Calculated properties

| compound | symmetry | theory | remark | complexity factor of the electrons in HSE06 | electron mass in HSE06, in the lightest direction [mₑ] | electron mass in HSE06, in the heaviest direction [mₑ] | least vertical distance from the electrons' band to the next, near its edge, in HSE06 [eV] | assured complexity factor of the electrons in HSE06 | assured density-of-states mass of the electrons in HSE06 [mₑ] |
|---|---|---|---|---|---|---|---|---|---|
| CaNdGa3O7 | P2_1, No. 4 | HSE06 | without spin-orbit coupling | 1 | 0.40 | 0.42 | 1.46 | 1 | 0.40 |
| CdIn2S4 | Fd-3m, No. 227 | HSE06 | - | 1 | 0.15 | 0.15 | 0.54 | 1 | 0.15 |